{"formula": "Rb3Ho2ErTe6", "sg": "C2/m, monoclinic", "xc": "r2SCAN+rVV10 shifted to the HSE06 gap", "remark": "4f levels left out", "calculated absorption onset energy minus bandgap [eV]": 1.00, "lowest photon energy with direct absorption coefficient α_dir ≥ 10 μm⁻¹ [eV]": 3.02, "α at 589 nm (direct transitions only) [per μm]": 0.00, "photovoltaic efficiency limit of a 0.5 μm film from direct optical transitions [%]": 3.1}